Na$_{2}$HSiTe$_{3}$O$_{12}$F in Cm by HSEsol => volume of the conventional unit cell 470.8 Å³, number of atoms in the cell 40, volume per atom 11.77 Å³
Ga$_{2}$ZnSiAs$_{2}$P$_{2}$ in Fmm2 by DFT-PBEsol => volume of the conventional unit cell (32 atoms) 660.4 Å³, volume per atom 20.64 Å³
Bi$_{2}$La$_{4}$Sb in I$\bar{4}$2d by DFT-PBEsol => volume of the conventional unit cell 905.8 Å³, number of atoms in the cell 28
Sc$_{2}$Si$_{3}$ in Imm2 by DFT-PBEsol => volume of the conventional unit cell 175.3 Å³, number of formula units Z 2
Mg3PtCu2 in P4/mmm by r2SCAN+SOC => volume of the conventional unit cell 91.61 Å³, number of atoms in the cell 6, volume per atom 15.27 Å³
Cu$_{3}$Na$_{2}$FrP$_{2}$ in R$\bar{3}$m by DFT-r2SCAN => volume of the conventional unit cell (hexagonal axes) 567.4 Å³, number of formula units Z 3
CuSnAlAs2 in Pmmm by DFT-PBE => volume of the conventional unit cell (5 atoms) 118.2 Å³
V$_{2}$ZnBa$_{2}$O$_{8}$ in P2$_{1}$/c by PBE+D3 => volume of the conventional unit cell 791.4 Å³, number of formula units Z 4, volume per atom 15.22 Å³